First-principles data

DFT (r2SCAN) run on Ti2AgGa3 (space group #44) finished: interband ε2 (0.5 eV) = 53, interband ε2 (0.75 eV) = 47, interband ε2 (1 eV) = 35, interband ε2 (1.25 eV) = 27, interband ε2 (1.5 eV) = 21, interband ε2 (2 eV) = 17
DFT (r2SCAN) run on Zr2Ni3Al5 (space group #36) finished: interband ε2 (0.5 eV) = 64, interband ε2 (0.75 eV) = 36, interband ε2 (1 eV) = 27, interband ε2 (1.25 eV) = 28, interband ε2 (1.5 eV) = 26, interband ε2 (2 eV) = 21
DFT (r2SCAN) run on Zr2IrAs (space group #11) finished: interband ε2 (0.5 eV) = 52, interband ε2 (0.75 eV) = 26, interband ε2 (1 eV) = 19, interband ε2 (1.25 eV) = 19, interband ε2 (1.5 eV) = 20, interband ε2 (2 eV) = 18
DFT (r2SCAN) run on Sr2TaNbO6 (space group Fm-3m) finished: interband ε2 (3 eV) = 0.45, interband ε2 (5 eV) = 0.78